AgSb₂Te₄ (#160) by r²SCAN+rVV10 → unit cell volume (hexagonal axes, Z = 3) 617.0 Å³
RbYScBr6 (P-31c) by r²SCAN+rVV10 → unit cell volume 652.0 Å³, number of atoms in the cell 18
AsSc₂Se (#12) by mBEEF → unit cell volume 166.0 Å³, number of atoms in the cell 8
HfO₆Pb₂Ti (#99) by PBEsol+U → unit cell volume 132.0 Å³, number of atoms in the cell 10
Cu₃O (#182) by MACE-MPA-0 (machine-learned potential) → unit cell volume 91.89 Å³, number of atoms in the cell 8
F₈O₃Ru₃ (#124) by r2SCAN → unit cell volume (Z = 2) 422.0 Å³
HKTe (#11) by r2SCAN → unit cell volume 183.4 Å³, number of formula units Z 2, volume per atom 30.57 Å³
BiMn₂Sb (#164) by r2SCAN → unit cell volume (Z = 2) 182.7 Å³